Simulation summary

RbHfF5 (P4/mmm) by r²SCAN => unit cell volume (7 atoms) 139.0 Å³, volume per atom 19.85 Å³
marcasite-type OsP₂ by GGA-PBEsol => conventional cell volume 87.32 Å³, number of formula units Z 2
Ba4PTe2Br (I4/mmm) by WC => conventional cell volume 630.9 Å³, number of formula units Z 2
hexagonal-diamond Ge (P6₃/mmc) by GFN1-xTB (tight binding) => unit cell volume (4 atoms) 97.36 Å³, volume per atom 24.34 Å³
Hg₂GeTe₄ (I-42m) by PET-OMAD-S (machine-learned potential) => unit cell volume 469.8 Å³, number of atoms in the cell 14
Ti2VAu (P42/mmc) by optB88-vdW => unit-cell volume (8 atoms) 125.7 Å³
Cs₂UZrO₆ (Fm-3m) by LDA => unit-cell volume (Z = 4) 606.0 Å³
MgTe (F-43m) by PBE+D3 => unit cell volume 271.0 Å³, number of formula units Z 4
WPt₅ (Cmmm) by r²SCAN => unit cell volume (12 atoms) 183.8 Å³, volume per atom 15.32 Å³
ZnMgAsO₄F (C2/c) by r²SCAN => conventional cell volume (32 atoms) 358.0 Å³
Eu₁₁Zn₆Sb₁₂ (C2/m) by r2SCAN+rVV10 => cell volume 1652 Å³, number of atoms in the cell 58
MgZn₇S₂O₆ (P3m1) by r²SCAN => unit cell volume 216.3 Å³, number of formula units Z 1, volume per atom 13.52 Å³
HfZrCN (Pmm2) by HSE06 => volume of the conventional unit cell (Z = 2) 97.53 Å³
Ge2N2O (Imm2) by MACE-MPA-0 (machine-learned potential) => volume of the unit cell 141.2 Å³, number of formula units Z 2
Nb₂V₂CN₃ (Pm) by GGA-PBEsol => conventional cell volume (Z = 1) 77.39 Å³, volume per atom 9.674 Å³
RbKZn₂As₂ (P-3m1) by HSE06 => unit-cell volume (6 atoms) 167.5 Å³, volume per atom 27.92 Å³
Ba₂BiPbO₆ (C2/m) by MS2 => conventional cell volume 324.8 Å³, number of atoms in the cell 20
BaCaTi₂O₆ (Pmm2) by rigid-ion Morse (force field) (remark: doubtful) => cell volume (10 atoms) 121.1 Å³, volume per atom 12.11 Å³
ZnSn₂O₃ (P4mm) by r2SCAN+D3(BJ) => unit cell volume (Z = 2) 203.3 Å³, volume per atom 16.94 Å³
ScMn2Al4 (I4/mmm) by rVV10 => volume of the unit cell 211.7 Å³, number of atoms in the cell 14
CuCoMnO4 (P4122) by r2SCAN+U => cell volume 272.4 Å³, number of formula units Z 4
Co₂FeNi (Pmm2) by BEEF-vdW => unit cell volume 44.78 Å³, number of atoms in the cell 4
LiRhSi2O6 (C2/c) by r²SCAN => unit cell volume (Z = 4) 417.2 Å³
ZnCr₂O₄ (P1) by r2SCAN+U => unit cell volume (42 atoms) 435.1 Å³